formula	functional	remark	κ_AF at 300 K [W m⁻¹ K⁻¹]	heat diffusivity at 300 K [mm²/s]
amorphous As20Se60Te20	r2SCAN+rVV10	a learned potential made the glass; this method failed its lab check; its conductivities tend to be low	0.143	0.111